Computed values

[LDA] InCl (space group Cmcm): cell volume V (8 atoms) = 204.6 Å³
[PBEsol] Ca3N2 (space group P-3m1): cell volume = 84.28 Å³, number of atoms in the cell = 5
[PBEsol] ZnSe (space group P6222): volume of the conventional unit cell (Z = 3) = 121.1 Å³, volume per atom = 20.19 Å³
[rVV10] C3H12GaN (space group R3m): unit cell volume (hexagonal axes) = 467.9 Å³, number of formula units Z = 3, volume per atom = 9.174 Å³